DFT results

Compound  Symmetry  Functional  Result
LaCuP2  P4/nmm  DFT-r2SCAN  interband imaginary permittivity ε″ at 0.5 eV 31; interband imaginary permittivity ε″ at 0.75 eV 15; interband imaginary permittivity ε″ at 1 eV 9.9; interband imaginary permittivity ε″ at 1.25 eV 10; interband imaginary permittivity ε″ at 1.5 eV 8.0; interband imaginary permittivity ε″ at 2 eV 9.1
Ca3PtGa3Sn2  P-62m  DFT-r2SCAN  total DOS at the Fermi energy calculated with SOC 0.26 per eV per atom